At the r2SCAN level, monoclinic calcium hafnium zirconium arsenide Ca2HfZrAs4 (P2/m) shows an energy above hull (E_hull) of 1 meV per atom, an atomization energy per atom of 4.84 eV atom⁻¹, a D(E_F) of 0.12 per eV per atom, a bare Sommerfeld coefficient of 2.16 mJ/(mol K²), a mass density of 5.88 g cm⁻³ and an energy of formation including the spin-orbit interaction of -1.382 eV atom⁻¹.
According to PBEsol+DMFT, hexagonal intermetallic TiNiIn (P63/mmc) has a coefficient of the T-linear term in the electronic heat capacity of 7.302 mJ/(mol K²).
According to a learned potential, harmonic, on a structure that the potential relaxed and DFT didn't, orthorhombic bismuth gallium oxide BiGaO3 (Pcca) has a MLIP ratio of the top to the bottom of the first phonon gap (1 if gapless) of 1.08, a MLIP zero-point energy E_ZPE of 60.6 meV per atom and a vibrational entropy at 298 K by a learned potential of 118.0 J/(mol K).
At the r2SCAN level, Sc2Ga3Al3 (Pmmm) shows an energy above hull (E_hull) of 0.0 meV per atom, an atomization energy per atom of 3.92 eV atom⁻¹, a D(E_F) of 0.32 per eV per atom, a bare Sommerfeld coefficient of 6.08 mJ/(mol K²) and a mass density of 4.69 g cm⁻³.
According to r2SCAN, monoclinic barium lanthanum oxide Ba5LaO6 (C2/m) has a vibrational contribution to the entropy at 50 K of 47 J/(mol K), a vibrational contribution to the entropy at 100 K of 142 J/(mol K), a vibrational contribution to the entropy at 200 K of 298 J/(mol K), a vibrational contribution to the entropy at 298 K of 406 J/(mol K), a vibrational contribution to the entropy at 600 K of 607 J/(mol K) and a vibrational contribution to the entropy at 1000 K of 758 J/(mol K).
At the r2SCAN level, CuIn5S8 (F-43m) shows a constant-volume heat capacity at 50 K of 95 J/(mol K), a constant-volume heat capacity at 100 K of 199 J/(mol K), a constant-volume heat capacity at 200 K of 293 J/(mol K), a constant-volume heat capacity at 298 K of 322 J/(mol K), a constant-volume heat capacity at 600 K of 342 J/(mol K) and a constant-volume heat capacity at 1000 K of 347 J/(mol K).
According to r2SCAN, cubic copper tin antimonide CuSnSb (F-43m) has an energy above hull (E_hull) of 134 meV per atom, an atomization energy per atom of 3.11 eV atom⁻¹, a D(E_F) of 0.17 per eV per atom, a bare Sommerfeld coefficient of 1.20 mJ/(mol K²), a mass density of 7.30 g cm⁻³ and an energy of formation including the spin-orbit interaction of 0.126 eV atom⁻¹.
According to r²SCAN+rVV10, monoclinic actinium rhodium platinum bromide Ac4RhPtBr2 (P2/m) has an energy above hull (E_hull) of 0.0 meV per atom, an atomization energy per atom of 5.18 eV atom⁻¹, a D(E_F) of 0.52 per eV per atom, a bare Sommerfeld coefficient of 9.76 mJ/(mol K²), a mass density of 8.45 g cm⁻³ and an energy of formation including the spin-orbit interaction of -1.374 eV atom⁻¹.
According to r2SCAN, orthorhombic yttrium silver antimonide YAg2Sb2 (Cmcm) has an energy above hull (E_hull) of 25 meV per atom, an atomization energy per atom of 3.53 eV atom⁻¹, a D(E_F) of 0.28 per eV per atom, a bare Sommerfeld coefficient of 3.30 mJ/(mol K²), a mass density of 7.87 g cm⁻³ and an energy of formation including the spin-orbit interaction of -0.539 eV atom⁻¹.
According to r2SCAN, orthorhombic Y3O2(SeO3)2Cl (Pnma) has a vibrational contribution to the entropy at 50 K of 24 J/(mol K), a vibrational contribution to the entropy at 100 K of 87 J/(mol K), a vibrational contribution to the entropy at 200 K of 211 J/(mol K), a vibrational contribution to the entropy at 298 K of 312 J/(mol K), a vibrational contribution to the entropy at 600 K of 524 J/(mol K) and a vibrational contribution to the entropy at 1000 K of 694 J/(mol K).
At the r²SCAN+rVV10 level, glassy B–C–N–H (60 at.% B, 17 at.% C, 15 at.% N and 8 at.% H, density 2.468 g/cm³) (remark: a learned potential made the glass) shows a vibrational entropy (300 K) of 0.744 k_B per atom and a vibrational zero-point energy of 148 meV per atom.
At the PBEsol+DMFT level, orthorhombic hafnium tantalum niobium carbide HfTaNbC2 (Imm2) shows a coefficient of the T-linear term in the electronic heat capacity of 3.485 mJ/(mol K²).
At the PBEsol+DMFT level, V4Au (I4/m) (on the lattice of Ta4Au) shows a coefficient of the T-linear term in the electronic heat capacity of 28.310 mJ/(mol K²).
According to PBEsol+DMFT, the monoclinic niobium nickel arsenide Nb2NiAs(0 1 0) surface (P21/m) (3.6-Å-thick slab) has a coefficient of the T-linear term in the electronic heat capacity of 11.188 mJ/(mol K²).
At the r2SCAN level, monoclinic InGa2PAs2 (Cm) shows a lowest optical-branch frequency at the BZ center (negative for an imaginary mode) of 66.22 cm^-1, an average linear CTE at 300 K of 5.489 ×10⁻⁶ K⁻¹, a Grüneisen parameter at 300 K of 0.725, a heat capacity at 300 K under constant pressure of 138.30 J/(mol K) and an entropy (298.15 K) of 194.22 J/(mol K).
According to r2SCAN, tetragonal intermetallic Ag4AlSn (P4/mmm) has an energy above hull (E_hull) of 92 meV per atom, an atomization energy per atom of 3.01 eV atom⁻¹, a D(E_F) of 0.21 per eV per atom, a bare Sommerfeld coefficient of 3.00 mJ/(mol K²), a mass density of 8.77 g cm⁻³ and an energy of formation including the spin-orbit interaction of 0.041 eV atom⁻¹.